First-principles data

## PrNpO2I2 (P4mm)
r2SCAN+rVV10 results
separation of the two highest valence bands in the VBM spin channel: 0.00 eV

## CsAgF<sub>3</sub> (I4/mcm)
r2SCAN results
separation of the two highest valence bands in the VBM spin channel: 0.56 eV

## Ac<sub>2</sub>IrO<sub>6</sub> (P2<sub>1</sub>/c)
r2SCAN results
separation of the two highest valence bands in the VBM spin channel: 0.06 eV

## Ba<sub>6</sub>Nb<sub>5</sub>S<sub>17</sub> (P1)
r2SCAN+rVV10 results
separation of the two highest valence bands in the VBM spin channel: 0.66 eV

## Ca<sub>2</sub>MnSe<sub>3</sub> (Cmcm)
r2SCAN+rVV10 results
separation of the two highest valence bands in the VBM spin channel: 0.00 eV

## Na<sub>3</sub>LiNiTeO<sub>6</sub> (C2)
r2SCAN+U results
separation of the two highest valence bands in the VBM spin channel: 0.09 eV

## elpasolite Cs<sub>2</sub>LiCeBr<sub>6</sub>
r2SCAN+U results
separation of the two highest valence bands in the VBM spin channel: 1.32 eV
energy distance to the opposite-spin VBM: 1.33 eV

## Gd2MgO2Se2 (P42/nmc)
r2SCAN results
separation of the two highest valence bands in the VBM spin channel: 0.08 eV

## AgCu<sub>2</sub>F<sub>6</sub> (P2<sub>1</sub>/c)
r2SCAN results
separation of the two highest valence bands in the VBM spin channel: 0.00 eV

## Ba<sub>3</sub>Ir<sub>2</sub>O<sub>9</sub> (R-3c)
r2SCAN results
separation of the two highest valence bands in the VBM spin channel: 0.00 eV

## Fe<sub>2</sub>P<sub>5</sub>O<sub>15</sub> (Pc)
r2SCAN+U results
separation of the two highest valence bands in the VBM spin channel: 0.00 eV
energy distance to the opposite-spin VBM: 1.71 eV

## Rb<sub>3</sub>LiPtO<sub>4</sub> (C2/c)
r2SCAN results
separation of the two highest valence bands in the VBM spin channel: 0.12 eV

## LiFeW2O8 (C2/c)
r2SCAN+U results
separation of the two highest valence bands in the VBM spin channel: 0.00 eV

## MnWO3F2 (Cmcm)
r2SCAN+U results
separation of the two highest valence bands in the VBM spin channel: 0.00 eV

## triclinic iron orthovanadate (P-1)
r2SCAN+U results
separation of the two highest valence bands in the VBM spin channel: 0.02 eV

## cubic francium iridium chloride Fr2IrCl6 (Fm-3m, #225)
r2SCAN+rVV10 results
separation of the two highest valence bands in the VBM spin channel: 0.00 eV

## EuIr<sub>2</sub>P<sub>2</sub> (P3<sub>2</sub>21)
r2SCAN results
separation of the two highest valence bands in the VBM spin channel: 0.00 eV

## La<sub>10</sub>Os<sub>2</sub>I<sub>15</sub> (P-1)
r2SCAN+rVV10 results
separation of the two highest valence bands in the VBM spin channel: 0.07 eV

## RbMnO<sub>2</sub> (P-1)
r2SCAN+U results
separation of the two highest valence bands in the VBM spin channel: 0.00 eV

## RbBe2NpCl8 (R-3)
r2SCAN+rVV10 results
separation of the two highest valence bands in the VBM spin channel: 0.11 eV
energy distance to the opposite-spin VBM: 1.46 eV

## yttrium manganate (P2<sub>1</sub>/c)
r2SCAN+U results
separation of the two highest valence bands in the VBM spin channel: 0.01 eV

## BaAgF<sub>4</sub> (I4/mcm)
r2SCAN results
separation of the two highest valence bands in the VBM spin channel: 0.00 eV

## NiSnBr<sub>6</sub> (P-31c)
r2SCAN+U+rVV10 results
separation of the two highest valence bands in the VBM spin channel: 0.00 eV

## LiCe<sub>3</sub>SiS<sub>7</sub> (P6<sub>3</sub>)
r2SCAN results
separation of the two highest valence bands in the VBM spin channel: 0.00 eV
energy distance to the opposite-spin VBM: 1.25 eV